{"compound": "α-quartz SiO2", "space_group": "P3221", "system": "Hf on Si's site next to interstitial F", "method": "HSE06", "remark": "Hf_Si–F_i can rearrange into a lower defect", "net spin magnetic moment m_s at defect charge -1 [Bohr magnetons]": 0}